tetragonal strontium titanium trioxide [I4/mcm, tetragonal] was studied in HSE06 hybrid DFT, where its cell volume equals 236.2 Å³ and its number of formula units Z equals 4.

Within r2SCAN meta-GGA, orthorhombic ZrTiMo14 [Cmmm, orthorhombic] is found to have a cell volume of 510.1 Å³ and a number of atoms in the cell of 32.